| Crystal | Symmetry | System | Functional | Result |
|---|---|---|---|---|
| tantalum copper germanide (Ta₄CuGe) | I422 | - | r²SCAN | electron-phonon coupling strength 0.45; relative contribution of the three lowest phonon branches to λ 31 %; superconducting transition temperature 0.59 K; T_c (anisotropic) 0.65 K; McMillan T_c 0.66 K; superconducting transition temperature from the Allen–Dynes formula 0.67 K |
| Cu₂FeSiSe₄ | I4̄2m | at T = 600 K | r²SCAN | frequency ω at which the normalized cumulative κ_L reaches 50% 31 cm⁻¹; frequency ω at which the normalized cumulative κ_L reaches 90% 81 cm⁻¹ |
| TiNi4Ga | C2/m | - | r²SCAN | C44 98.5 GPa; C55 63.0 GPa; C66 109 GPa; C15 21.0 GPa; C25 11.4 GPa; C35 -33.3 GPa |
| Ru-terminated RuSi(111) covered by Co(0001) | - | - | r²SCAN+rVV10 | vertical distance across the interface 1.98 Å |